{"compound": "C₁₃H₁₄F₂N₆O₂", "space_group": "P1̄, no. 2", "method": "r2SCAN+rVV10", "electron mass (at 7° from [110]) [m_e]": 2.7, "electron mass (at 33° from [1−10]) [m_e]": 3.8, "electron mass (at 7° from the normal to the ab plane) [m_e]": 11}
{"compound": "thallium cadmium neptunium chloride Tl₂CdNpCl₈", "space_group": "P2/m, no. 10", "method": "r2SCAN+rVV10", "electron mass (along [101]) [m_e]": 8.8, "electron mass (along b) [m_e]": 9.6}
{"compound": "bismuth fluoride (BiF₃)", "space_group": "P6₃/mmc, no. 194", "method": "r2SCAN", "electron mass (in the ab plane) [m_e]": 1.8, "electron mass (along c) [m_e]": 3.4}
{"compound": "Fr₂K₅O₂Br₃", "space_group": "I4/mmm, no. 139", "method": "r2SCAN+rVV10", "electron mass (in the ab plane) [m_e]": 0.36, "electron mass (along c) [m_e]": 0.40}
{"compound": "rubidium calcium ruthenium chloride RbCaRuCl₆", "space_group": "P312, no. 149", "method": "r2SCAN+rVV10", "electron mass (in the ab plane) [m_e]": 34}
{"compound": "WTeO₆", "space_group": "R3̄, no. 148", "method": "r2SCAN", "electron mass (in the ab plane) [m_e]": 0.64, "electron mass (along c) [m_e]": 0.62}
{"compound": "Na3Np2PuSe6", "space_group": "C2/m", "method": "r2SCAN+rVV10", "electron mass (along b) [m_e]": 2.4, "electron mass (at 7° from a) [m_e]": 4.7, "electron mass (at 7° from the normal to the ab plane) [m_e]": 25}
{"compound": "BaLa₂IrO₆(O₂)", "space_group": "P2/m, no. 10", "method": "r2SCAN", "electron mass (along b) [m_e]": 7.5, "electron mass (at 3° from the normal to the bc plane) [m_e]": 12, "electron mass (at 3° from c) [m_e]": 23}
{"compound": "potassium calcium cadmium phosphide K₂CaCdP₂", "space_group": "Ibam, no. 72", "method": "r2SCAN+rVV10", "electron mass (along c) [m_e]": 0.22, "electron mass (along a) [m_e]": 0.30, "electron mass (along b) [m_e]": 0.30}
{"compound": "sodium molybdenum arsenide Na₆MoAs₄", "space_group": "P6₃mc, no. 186", "method": "r2SCAN+rVV10", "electron mass (in the ab plane) [m_e]": 3.2, "electron mass (along c) [m_e]": 1.2}
{"compound": "CsAgTeS₃", "space_group": "P2₁/c, no. 14", "method": "r2SCAN+rVV10", "electron mass (along b) [m_e]": 0.58, "electron mass (at 10° from c) [m_e]": 3.2, "electron mass (at 10° from the normal to the bc plane) [m_e]": 13}
{"compound": "KU(PO4)2", "space_group": "R-3", "method": "r2SCAN+U", "electron mass (in the ab plane) [m_e]": 7.0}
{"compound": "CsHIBr", "space_group": "Pm, no. 6", "method": "r2SCAN+rVV10", "electron mass (at 7° from [101]) [m_e]": 0.32, "electron mass (along b) [m_e]": 0.53, "electron mass (at 3° from [10−1]) [m_e]": 1.0}
{"compound": "lithium cerium sulfide Li₂CeS₃", "space_group": "C2/m, no. 12", "method": "r2SCAN", "electron mass (along b) [m_e]": 49, "electron mass (along a) [m_e]": 50}
{"compound": "Rb₃HS", "space_group": "P1̄, no. 2", "method": "r2SCAN+rVV10", "electron mass (at 16° from a) [m_e]": 0.60, "electron mass (at 14° from [110]) [m_e]": 1.1, "electron mass (at 2° from the normal to the ab plane) [m_e]": 4.7}
{"compound": "C10H8Br2N2Zn", "space_group": "C2/c", "method": "r2SCAN+rVV10", "electron mass (at 6° from [101]) [m_e]": 11, "electron mass (along b) [m_e]": 15, "electron mass (at 14° from [10−1]) [m_e]": 30}
{"compound": "C₁₁H₉F₃N₂O₃", "space_group": "P1̄, no. 2", "method": "r2SCAN+rVV10", "electron mass (at 10° from the normal to the bc plane) [m_e]": 5.6, "electron mass (at 5° from b) [m_e]": 7.7}
{"compound": "LaNdS2F2", "space_group": "P4mm", "method": "r2SCAN", "electron mass (in the ab plane) [m_e]": 0.35, "electron mass (along c) [m_e]": 0.99}
{"compound": "LiPu(HF₂)₂F₂", "space_group": "P2₁/c, no. 14", "method": "r2SCAN", "electron mass (along a) [m_e]": 18}
{"compound": "Ba₅Er₂Al₂ZrO₁₃", "space_group": "P6₃/mmc, no. 194", "method": "r2SCAN", "electron mass (in the ab plane) [m_e]": 0.78, "electron mass (along c) [m_e]": 2.3}
{"compound": "rubidium lithium osmium oxide Rb₃LiOsO₄", "space_group": "C2/c, no. 15", "method": "r2SCAN", "electron mass (at 4° from [101]) [m_e]": 11, "electron mass (along b) [m_e]": 19}
{"compound": "CaLaMgNbO₆", "space_group": "Cm, no. 8", "method": "r2SCAN", "electron mass (along b) [m_e]": 1.0, "electron mass (along c) [m_e]": 2.4}
{"compound": "cadmium chromium fluoride CdCrF₅", "space_group": "C2/c, no. 15", "method": "r2SCAN+U", "electron mass (at 2° from c) [m_e]": 0.99, "electron mass (along b) [m_e]": 3.4, "electron mass (at 2° from the normal to the bc plane) [m_e]": 3.5}
{"compound": "cesium lanthanum indium bromide CsLaIn₂Br₆", "space_group": "R3, no. 146", "method": "r2SCAN+rVV10", "electron mass (in the ab plane) [m_e]": 30, "electron mass (along c) [m_e]": 40}